DFT results

Formula	Space group	Case	Functional	Result
MoN	P63/mmc	-	HSE	density of states within about 0.2 eV of the Fermi energy 0.275 states/eV per atom
FeSn₄	P4/mcc, no. 124	(101) slab, 6.4-Å-thick slab	r²SCAN	density of states within about 0.2 eV of the Fermi energy 0.509 states/eV per atom; spin polarisation of the electronic states near the Fermi level -17.23 %; maximum atom-resolved spin moment 2.365 μB
niggliite (PtSn)	-	+1.6% (112̄0) biaxial strain, out-of-plane dimension fixed	mBEEF	density of states within about 0.2 eV of the Fermi energy 0.355 states/eV per atom; Fermi velocity averaged over the Fermi surface 10.06 10⁵ m/s; ΔE vs. the undeformed cell 9.139 meV atom⁻¹; mean in-plane stress σ∥ (positive = tensile) 4.750 GPa
Li3Pb	Fm-3m	at 3 GPa	BEEF-vdW	density of states within about 0.2 eV of the Fermi energy 0.298 states/eV per atom; Fermi velocity averaged over the Fermi surface 8.836 10⁵ m/s
Zr₃SnO	Pm3̄m, no. 221	-	rSCAN	density of states within about 0.2 eV of the Fermi energy 1.362 states/eV per atom
Ca₂ZnNi₂	Immm, no. 71	cell parameters taken from Ca₂MgNi₂	HSE	density of states within about 0.2 eV of the Fermi energy 0.390 states/eV per atom
BaPdAlSi₂	I4̄m2, no. 119	(100) slab, 8.6-Å-thick slab	PBEsol+SOC	density of states within about 0.2 eV of the Fermi energy 0.421 states/eV per atom
Zr2NbMo3	R-3m	-	r²SCAN	density of states within about 0.2 eV of the Fermi energy 0.632 states/eV per atom; Voigt–Reuss–Hill shear modulus 59.40 GPa; isotropic Young's modulus in the Voigt–Reuss–Hill (VRH) scheme 160.7 GPa; elastic tensor component C11 270.6 GPa; elastic tensor component C12 148.2 GPa; elastic tensor component C13 132.7 GPa
YMnCoGe₂	I4̄m2, no. 119	-	r²SCAN	density of states within about 0.2 eV of the Fermi energy 0.558 states/eV per atom; spin polarisation of the electronic states near the Fermi level 63.09 %; maximum atom-resolved spin moment 3.118 μB
Ti₂Ta₃	C2/m, no. 12	-	HSE	density of states within about 0.2 eV of the Fermi energy 0.995 states/eV per atom; Voigt–Reuss–Hill shear modulus 56.74 GPa; isotropic Young's modulus in the Voigt–Reuss–Hill (VRH) scheme 152.9 GPa; Poisson's ratio νH in the Hill approximation 0.347; isotropic aggregate VP 4.505 km s⁻¹; polycrystalline transverse sound velocity 2.181 km s⁻¹
Zr3MoC4	I4/mmm	-	TASK	density of states within about 0.2 eV of the Fermi energy 0.331 states/eV per atom
ordered Zr₀.₂Ti₀.₈C	I4/m, no. 87	-	SCAN	density of states within about 0.2 eV of the Fermi energy 0.130 states/eV per atom